DFT (r2SCAN) run on Pd6GaSb2 (#189) finished: hyperbolic bandwidth = 0.00 eV, mean interband ε″ (800–2500 nm) = 34
hybrid DFT (HSE06) run on AlTaO4 (Pbcn), Al on Ta's site finished: acceptor ionization energy (0/−) = 1.03 eV, (0/−) thermodynamic transition level below the conduction band edge = 3.93 eV, (−/2−) thermodynamic transition level above the valence band edge = 1.25 eV, (−/2−) thermodynamic transition level below the conduction band edge = 3.71 eV
DFT (r2SCAN) run on (001)-oriented yavapaiite-type BaGe(PO4)2 surface (#12), terminated by a half layer of Ba over O finished: energy of occupied surface states above the valence band maximum = 0.30 eV, mean of the two principal surface stresses (tension positive) = -0.6 N/m
DFT (r2SCAN) run on (111)-oriented Ti2Co surface (#227), terminated by 3 Ti over Co finished: E_vac − EF = 3.08 eV